We ran DFT (r2SCAN) on Rh3H8 (I4/mmm) and found that its cell volume V (22 atoms) is 146.7 Å³ and its volume per atom is 6.670 Å³. When NiPdAs (Pnma) is calculated with DFT (r2SCAN), the volume of the unit cell (Z = 4) is 169.2 Å³.